DFT results

1. GePb₂Te₃ [P3̄m1]: DFT-r2SCAN softest optical mode frequency at q = 0 (negative if unstable) -54.36 cm-1
2. Pt₃Ti₂ZrSi₃ [P3m1], +1% biaxial strain in the (0001) plane: DFT-PBEsol softest optical mode frequency at q = 0 (negative if unstable) 72.92 cm-1, average ε∞ 17.70, mean long-wavelength refractive index 4.207